Calculated properties

Task: estimate the r2SCAN + spin-orbit coupling result for 1T''-VTe2.
Answer: magnetic anisotropy constant 1.12 MJ/m³, magnetic anisotropy energy 0.54 meV per magnetic atom, magnetic anisotropy field 13 T, magnetic hardness parameter 5.27, bound on the energy product 10 kJ/m³ and spin magnetisation 0.22 T

Q: What does r2SCAN + spin-orbit coupling give for CrRh12Pt3 (No. 123)?
A: The magnetic anisotropy constant is 0.96 MJ/m³ and the magnetic anisotropy energy is 1.3 meV per magnetic atom.